Simulation summary

MACE-MPA-0 (machine-learned potential) gives Sc3VN4 (P2/c) a unit cell volume (16 atoms) of 169.9 Å³.
AM05 gives Ga2AlIn2Sb5 (#160) a volume of the unit cell (hexagonal axes) of 941.0 Å³, a number of formula units Z of 3 and a volume per atom of 31.37 Å³.
r2SCAN+rVV10 predicts that Ba6Sb2AsS (#14) has a unit cell volume (20 atoms) of 836.8 Å³.
GGA-PBEsol predicts that InBiO4 (#65) has a volume of the conventional unit cell (12 atoms) of 161.6 Å³.
GGA-PBE gives fcc PdH a volume of the unit cell of 70.56 Å³ and a number of formula units Z of 4.
r²SCAN predicts that Ag10In6Ga (#162) has a cell volume V of 336.6 Å³ and a number of atoms in the cell of 17.
r2SCAN+rVV10 gives Nb4Pt (#69) a unit cell volume (20 atoms) of 344.7 Å³ and a volume per atom of 17.24 Å³.
OFR2 predicts that V4C3 (R-3m) has a unit cell volume (hexagonal axes) of 203.3 Å³ and a number of atoms in the cell of 21.
GGA-PBEsol gives m-LaNbO4 a unit cell volume of 325.1 Å³, a number of atoms in the cell of 24 and a volume per atom of 13.55 Å³.
r2SCAN+rVV10 gives Hg3BeS4 (#13) a cell volume (16 atoms) of 346.4 Å³ and a volume per atom of 21.65 Å³.
r²SCAN predicts that La4Co (#141) has a unit cell volume of 658.0 Å³ and a number of formula units Z of 4.
r²SCAN gives scheelite-type CaCrO4 a cell volume V of 295.4 Å³ and a number of atoms in the cell of 24.
r2SCAN+U gives Rb3Li2VF8 (#164) a unit cell volume (14 atoms) of 220.4 Å³.
GGA-PBEsol predicts that Ga2AlTe4 (I-42m) has a volume of the conventional unit cell of 431.5 Å³ and a number of formula units Z of 2.
SevenNet-l3i5 (machine-learned potential) gives Cu2BC2 (#139) (remark: doubtful: it relaxed to a cell whose proportions differ from the given one's by over 8%) a cell volume (10 atoms) of 98.02 Å³.
PET-MAD-S 1.6 (machine-learned potential) predicts that Zr2AgAl (#65) has a volume of the unit cell of 155.2 Å³, a number of formula units Z of 2 and a volume per atom of 19.41 Å³.
PET-OMat-S (machine-learned potential) predicts that CdHg3Te4 (#215) has a conventional cell volume of 295.2 Å³, a number of formula units Z of 1 and a volume per atom of 36.90 Å³.
CHGNet 0.3.0+D3(BJ) (machine-learned potential) gives Pb2ZrTiO6 (#99) a cell volume of 138.6 Å³, a number of atoms in the cell of 10 and a volume per atom of 13.86 Å³.
GGA-PBE predicts that Cu5Sn2S7 (#5) has a unit cell volume (28 atoms) of 562.8 Å³ and a volume per atom of 20.10 Å³.
N12 predicts that PtAu (Pmma) has a volume of the conventional unit cell of 65.00 Å³ and a number of formula units Z of 2.
N12 gives AlCoRhNi (#47) a volume of the conventional unit cell (Z = 1) of 47.71 Å³.
PET-OMAD-S (machine-learned potential) gives PtIrSi (#216) a unit-cell volume (Z = 4) of 176.9 Å³.
r²SCAN predicts that Lu3Sc5Ni8 (Pm-3m) has a conventional cell volume of 261.3 Å³ and a number of atoms in the cell of 16.
DFT-LDA predicts that Cs2RbAg3As2 (#166) has a volume of the conventional unit cell (hexagonal axes) of 708.4 Å³ and a number of formula units Z of 3.
DFT-LDA predicts that ZrW (Cmmm) has a cell volume V (Z = 2) of 69.83 Å³.
HISS predicts that La3YAg4Te8 (#1) has a cell volume (16 atoms) of 520.4 Å³ and a volume per atom of 32.52 Å³.
PET-OMAD-S (machine-learned potential) predicts that Al3PAs2 (#156) has a conventional cell volume of 132.3 Å³ and a number of atoms in the cell of 6.
GFN1-xTB (tight binding) gives SnSi5C6 (#8) a unit cell volume (24 atoms) of 277.1 Å³.
vdW-DF-cx predicts that CsAu (#225) has a cell volume of 350.8 Å³ and a number of formula units Z of 4.
HSE gives Cd4ZnSe5 (#82) a cell volume of 554.0 Å³ and a number of formula units Z of 2.
GGA-PBEsol predicts that hexagonal Na3Bi (#194) has a cell volume of 232.2 Å³, a number of atoms in the cell of 8 and a volume per atom of 29.03 Å³.
r²SCAN gives Rb2Cu3MgF12 (R-3m) a unit-cell volume (hexagonal axes, Z = 3) of 775.4 Å³.